Computed values

PBEsol run on tetragonal UAsS (I4/mmm, #139), (100) facet, 5.7 Å thin film finished: surface formation energy = 1.27 J m-2
r2SCAN with spin–orbit coupling run on triclinic InSnSe₃ (P1̄, #2), valence-band holes (remark: The undoped crystal's own electrons and holes change the coefficient by 10 μV/K or more up to 10²¹ per cm³ at 300 K, up to 10²¹ at 600 K and up to 10²¹ at 900 K, and the second set's often at heavier doping and lower temperature too. Those values, of which some even have their sign reversed, hang on the overlap, and on giving electrons and holes the same relaxation time. r2SCAN can close a real gap. HSE06 gives these bands no gap) finished: maximum S²σ/τ at 300 K = 0.0022 ×10¹⁰ W/(m K² s), maximum S²σ/τ at 600 K = 0.013 ×10¹⁰ W/(m K² s), maximum S²σ/τ at 900 K = 0.014 ×10¹⁰ W/(m K² s)